First-principles data

Calculations on CuCsO [Cmcm, orthorhombic] with r2SCAN+U yield a unit cell volume of 311.4 Å³, a number of atoms in the cell of 12 and a volume per atom of 25.95 Å³.
Calculations on Ca3GeO [Imma] with PET-MAD-S 1.6 (machine-learned potential) yield a volume of the conventional unit cell (Z = 4) of 417.0 Å³.
With DFT-r2SCAN, we obtain for TaHfBa2O6 [P4/mmm, tetragonal] a unit cell volume (Z = 1) of 140.8 Å³.
Calculations on Al5CuNiPt2 [P3m1, trigonal] with RPBE yield a volume of the conventional unit cell (Z = 1) of 154.3 Å³.